According to r2SCAN+SOC, holes in LaB₂O₄Cl (P-1) has a (PF/τ)_max (300 K) of 12 ×10¹⁰ W/(m K² s), a (PF/τ)_max (600 K) of 19 ×10¹⁰ W/(m K² s) and a (PF/τ)_max (900 K) of 22 ×10¹⁰ W/(m K² s).
At the r²SCAN level, ordered Mg₀.₅Cd₀.₅O (R-3m) (T = 300 K) shows a phonon thermal conductivity of 8.7 W m⁻¹ K⁻¹, an isotopically pure κph of 9.0 W m⁻¹ K⁻¹, a phonon thermal conductivity for a grain size of 100 nm of 6.3 W m⁻¹ K⁻¹, a thermal diffusivity of the lattice of 2.8 mm²/s, an isochoric heat capacity Cv of 3.07 MJ/(m³ K) and an anharmonic phonon linewidth as a percentage of phonon frequency (weighted by heat capacity) of 2.5.
According to GGA-PBEsol, ScNiAs (F-43m) (remark: doubtful) has an electron effective mass m* of 1.02 m₀.
According to r2SCAN+rVV10, the ZrSSe/HfS₂ vdW heterojunction has an areal binding energy of 13.8 meV/Å^2, a vertical distance between the layers of 3.35 angstrom and an interface dipole (ID) of 0.0172 eV.